| Formula | Space group | Method | Remark | Magnetic moment [μB/formula unit] |
|---|---|---|---|---|
| MgSe | P42/mnm | r2SCAN | - | 0.00 |
| TaV3Au8 | Immm | HSE06 | another spin order may be lower | 6.33 |